Task: estimate the r2SCAN+rVV10 result for C17H9ClO3 (P-1).
Answer: unit cell volume (60 atoms) 642.0 Å³ and volume per atom 10.70 Å³

Task: estimate the r2SCAN+rVV10 result for Ti2MoTe6 (C2/m, no. 12).
Answer: unit cell volume 496.1 Å³, number of formula units Z 2 and volume per atom 27.56 Å³